r2SCAN with HSE06 band edges run on Si (001)/IrSi interface, with Mg segregation (remark: this method failed its lab check) finished: Schottky barrier to the conduction band = 0.65 eV, Schottky barrier to the valence band = 0.47 eV
r2SCAN+rVV10 with HSE06 band edges run on hexagonal NbAu2 (10-10) on a high-temperature BaSiO3 (001) substrate (remark: this method failed a lab check: a barrier's change between two metals on one substrate) finished: Schottky barrier to the conduction band = 0.322 eV, Schottky barrier to the valence band = 6.14 eV
r2SCAN+rVV10 with HSE06 band edges run on Cu(111) on SrMoO4(112) (scheelite structure) finished: Schottky barrier to the conduction band = 1.12 eV
r2SCAN with HSE06 band edges run on InAs (110)/CoGa interface (remark: this method failed a lab check: a barrier's change between two contacts on one III–V crystal; this method failed a lab check: a barrier's change between two nitrides or other such compounds on Si or Ge) finished: Schottky barrier to the conduction band = -0.405 eV, Schottky barrier to the valence band = 0.654 eV
r2SCAN+rVV10 with HSE06 band edges run on face-centered cubic Ag (111) on a rhombohedral InF3 (0001) substrate (remark: this method failed a lab check: a barrier's change between two metals on one substrate) finished: Schottky barrier to the conduction band = 1.42 eV, Schottky barrier to the valence band = 5.02 eV
r2SCAN+rVV10 with HSE06 band edges run on GaN (10−10) with a Sb (0001) overlayer finished: Schottky barrier to the conduction band = 1.29 eV
r2SCAN+rVV10 with HSE06 band edges run on cubic YSb (100) on a hexagonal BaAgP (10-10) substrate (remark: this method failed a lab check: a barrier's change between two metals on one substrate) finished: Schottky barrier to the conduction band = 0.808 eV, Schottky barrier to the valence band = -0.0732 eV
r2SCAN with hybrid band edges run on Zr0.7Mg0.3O1.7/1L WS2 stack (remark: a learned potential made the glass; this method failed its lab check) finished: conduction band offset Ec(Zr0.7Mg0.3O1.7) − Ec(WS2) = 2.061 eV, valence band offset Ev(WS2) − Ev(Zr0.7Mg0.3O1.7) = 1.567 eV
r2SCAN with HSE06 band edges run on Cd2SeTe (001)/Lu3Si5 interface (remark: this method failed a lab check: a barrier's change between two contacts on one III–V crystal; this method failed a lab check: a barrier's change between two nitrides or other such compounds on Si or Ge) finished: Schottky barrier to the conduction band = -0.41 eV, Schottky barrier to the valence band = 1.51 eV
r2SCAN+rVV10 with HSE06 band edges run on β-silicon nitride-type Si3N4 (0001) with a Mo (110) overlayer finished: Schottky barrier to the conduction band = 3.68 eV
r2SCAN with HSE06 band edges run on Si (001)/Co2Si interface, with In segregation (remark: this method failed its lab check) finished: Schottky barrier to the conduction band = 0.55 eV, Schottky barrier to the valence band = 0.57 eV
r2SCAN+rVV10 with HSE06 band edges run on P4/nmm CuMnAs(001) on Fm-3m MgO(100) (remark: this method failed a lab check: a barrier's change between two metals on one substrate) finished: Schottky barrier to the conduction band = 3.45 eV, Schottky barrier to the valence band = 3.25 eV
r2SCAN+rVV10 with HSE06 band edges run on 1L ZrSe2/CoSi2 (111) (remark: this method failed a lab check: a barrier's change between two contacts, against spectra) finished: Schottky barrier to the conduction band = 0.304 eV, Schottky barrier to the valence band = 0.739 eV
r2SCAN with HSE06 band edges run on AlSb (110)/PtSi interface (remark: this method failed a lab check: a barrier's change between two contacts on one III–V crystal; this method failed a lab check: a barrier's change between two nitrides or other such compounds on Si or Ge) finished: Schottky barrier to the conduction band = 0.948 eV, Schottky barrier to the valence band = 0.623 eV
r2SCAN+rVV10 with HSE06 band edges run on rhombohedral Ni3S2 (01-12) on a cubic AlAs (110) substrate (remark: this method failed a lab check: a barrier's change between two metals on one substrate) finished: Schottky barrier to the conduction band = 1.14 eV, Schottky barrier to the valence band = 0.841 eV
r2SCAN with HSE06 band edges run on Ge (111)/HfSi interface finished: Schottky barrier to the conduction band = 0.273 eV, Schottky barrier to the valence band = 0.380 eV
r2SCAN with hybrid band edges run on Si0.8Ta0.2O1.53N0.38/GaSb stack (remark: a learned potential made the glass; this method failed its lab check) finished: conduction band offset Ec(Si0.8Ta0.2O1.53N0.38) − Ec(GaSb) = 2.53 eV, valence band offset Ev(GaSb) − Ev(Si0.8Ta0.2O1.53N0.38) = 3.318 eV
r2SCAN+rVV10 with HSE06 band edges run on cubic PrH2 (110) on an orthorhombic Sb2Se3 (101) substrate (remark: this method failed a lab check: a barrier's change between two metals on one substrate; 4f levels left out) finished: Schottky barrier to the conduction band = 0.112 eV, Schottky barrier to the valence band = 1.23 eV
r2SCAN+rVV10 with HSE06 band edges run on α-Ta (110) on a cubic SiGe (110) substrate (remark: this method failed a lab check: a barrier's change between two metals on one substrate) finished: Schottky barrier to the conduction band = 0.66 eV, Schottky barrier to the valence band = 0.35 eV
r2SCAN+rVV10 with HSE06 band edges run on cubic Laves phase NdPt2 (100) on a TiO2 (112) [I41/amd] substrate (remark: this method failed a lab check: a barrier's change between two metals on one substrate; 4f levels left out) finished: Schottky barrier to the conduction band = 0.113 eV, Schottky barrier to the valence band = 3.48 eV
r2SCAN+rVV10 with HSE06 band edges run on AlF3 (01−12) with a Pb (001) overlayer finished: Schottky barrier to the conduction band = 1.90 eV
r2SCAN+rVV10 with HSE06 band edges run on I41/amd Sn(101) on R-3m KPrO2(10-14), fit 3 (remark: this method failed a lab check: a barrier's change between two metals on one substrate; 4f levels left out) finished: Schottky barrier to the conduction band = 2.33 eV, Schottky barrier to the valence band = 2.70 eV
r2SCAN with HSE06 band edges run on Mo2C on Cd2SeTe(001) (remark: this method failed a lab check: a barrier's change between two contacts on one III–V crystal; this method failed a lab check: a barrier's change between two nitrides or other such compounds on Si or Ge) finished: Schottky barrier to the conduction band = 0.26 eV, Schottky barrier to the valence band = 0.84 eV
r2SCAN with HSE06 band edges run on GaN (000-1)/V2Ga5 interface (remark: this method failed its lab check) finished: Schottky barrier to the conduction band = 0.17 eV, Schottky barrier to the valence band = 2.98 eV
r2SCAN+rVV10 with HSE06 band edges run on cubic YB6 (110) on a B1 LiF (100) substrate (remark: this method failed a lab check: a barrier's change between two metals on one substrate) finished: Schottky barrier to the conduction band = 5.23 eV, Schottky barrier to the valence band = 6.62 eV
r2SCAN+rVV10 with HSE06 band edges run on tetragonal MnIr (112) on a cubic GaP (110) substrate (remark: this method failed a lab check: a barrier's change between two metals on one substrate) finished: Schottky barrier to the conduction band = 1.38 eV, Schottky barrier to the valence band = 0.832 eV
r2SCAN with HSE06 band edges run on Si (001)/Hf3Si2 interface, with Se segregation (remark: this method failed its lab check) finished: Schottky barrier to the conduction band = 0.22 eV, Schottky barrier to the valence band = 0.90 eV
r2SCAN with HSE06 band edges run on AlN (10-10)/PtZn interface (remark: this method failed its lab check) finished: Schottky barrier to the conduction band = 3.20 eV, Schottky barrier to the valence band = 2.41 eV
r2SCAN+rVV10 with HSE06 band edges run on hexagonal Mg (0001) on an orthorhombic RuAs2 (001) substrate (remark: this method failed a lab check: a barrier's change between two metals on one substrate) finished: Schottky barrier to the conduction band = 0.641 eV, Schottky barrier to the valence band = 0.357 eV
r2SCAN with HSE06 band edges run on Si (110)/Zr5Si3 interface, with As segregation (remark: this method failed its lab check) finished: Schottky barrier to the conduction band = 0.32 eV, Schottky barrier to the valence band = 0.80 eV
r2SCAN+rVV10 with HSE06 band edges run on Pt(001) on AlF3(01−12) (rhombohedral trifluoride structure) finished: Schottky barrier to the conduction band = 2.76 eV
r2SCAN+rVV10 with HSE06 band edges run on Imm2 Cu2SnTe3(010) on Pnma GdAlO3(001) (remark: this method failed a lab check: a barrier's change between two metals on one substrate; 4f levels left out) finished: Schottky barrier to the conduction band = 3.46 eV, Schottky barrier to the valence band = 3.38 eV